Within r2SCAN with HSE06's shift, amorphous Ge40As25Se30Te5 (remark: a learned potential made the glass; this method failed a lab check: Tauc gap, between like materials) is found to have a calculated optical band gap Eg from the Tauc plot of 0.613 eV. Within r2SCAN with HSE06's shift, amorphous Hf₂₁.₄Si₈.₅La₄.₁O₆₆ (remark: a learned potential made the glass) is found to have a calculated optical band gap Eg from the Tauc plot of 5.745 eV and an index of refraction (n) for 633 nm light of 1.954. amorphous Hf₁₆.₉Sc₈.₃Ta₆.₆Mg₂.₈O₆₅.₅ was studied in r2SCAN with HSE06's shift (remark: a learned potential made the glass), where its calculated optical band gap Eg from the Tauc plot equals 5.068 eV and its index of refraction (n) for 633 nm light equals 2.080. amorphous GeAsTeSe (atomic ratio Ge:As:Te:Se = 15:22:24:39) was studied in r2SCAN with HSE06's shift (remark: a learned potential made the glass; this method failed a lab check: Tauc gap, between like materials), where its calculated optical band gap Eg from the Tauc plot equals 1.07 eV. amorphous Si70Al22Zr8 oxynitride with 44% N was studied in r2SCAN with HSE06's shift (remark: a learned potential made the glass), where its calculated optical band gap Eg from the Tauc plot equals 4.365 eV and its index of refraction (n) for 633 nm light equals 1.845. Within r2SCAN with HSE06's shift, amorphous SbTeSe (atomic ratio Sb:Te:Se = 59:14:27) (remark: a learned potential made the glass; this method failed a lab check: Tauc gap, between like materials) is found to have a calculated optical band gap Eg from the Tauc plot of 0.465 eV. Within r2SCAN with HSE06's shift, amorphous Hf62Ta22Si16 oxide (remark: a learned potential made the glass) is found to have a calculated optical band gap Eg from the Tauc plot of 4.96 eV and an index of refraction (n) for 633 nm light of 2.037. amorphous Si₂₉.₆Y₄.₄O₆₅.₉ was studied in r2SCAN with HSE06's shift (remark: a learned potential made the glass), where its calculated optical band gap Eg from the Tauc plot equals 6.770 eV and its index of refraction (n) for 633 nm light equals 1.544.